When Na$_2$NiAlO$_4$ (P2/m, monoclinic) is calculated with HSE06, the sizes of the largest moments within atomic spheres (Ni) is 0.87 μB.
We ran HSE06 on FrYbS2 (R-3m) and found that its sizes of the largest moments within atomic spheres (Yb) is 0.97 μB.
When KCu$_2$(SeO$_4$)$_2$(OH)$_2$ (C2/m, monoclinic) is calculated with HSE06, the sizes of the largest moments within atomic spheres (Cu) is 0.66 μB.
When K2MnPO3F4 (P21/c) is calculated with HSE06, the sizes of the largest moments within atomic spheres (Mn) is 3.28 μB.